Co<sub>2</sub>V<sub>3</sub>PN (Fd-3m, no. 227)
functional: r²SCAN, harmonic, at constant volume
harmonic phonon specific heat C<sub>ph</sub> at 298 K using the r2SCAN functional: 144.2 J/(mol K)

GaMn<sub>8</sub>Ti<sub>7</sub> (R3m, no. 160)
functional: r²SCAN+DMFT at 600 K with a fixed double counting
spectral weight on magnetic ions normalised to the total at the poorer edge of the DMFT energy gap, assigned 0 if there is no gap or a broad band sets it: 0.00 %
electronic heat capacity coefficient by DMFT: 74 mJ/(mol K²)

GaNb<sub>4</sub>C<sub>2</sub> (Cmcm, no. 63)
functional: r2SCAN meta-GGA
convex hull distance ΔE<sub>hull</sub>: 26 meV atom⁻¹
cohesive energy E<sub>c</sub>: 6.85 eV per atom
electronic density of states at the Fermi level N(E<sub>F</sub>): 0.42 per eV per atom
bare electronic specific heat coefficient γ: 7.00 mJ/(mol K²)
ρ: 7.91 g/cm³

Pt<sub>3</sub>LaGe (I4mm, no. 107)
functional: r2SCAN meta-GGA
convex hull distance ΔE<sub>hull</sub>: 16 meV atom⁻¹
cohesive energy E<sub>c</sub>: 5.97 eV per atom
electronic density of states at the Fermi level N(E<sub>F</sub>): 0.52 per eV per atom
bare electronic specific heat coefficient γ: 6.15 mJ/(mol K²)
ρ: 13.76 g/cm³
formation energy per atom including spin-orbit coupling: -0.970 eV per atom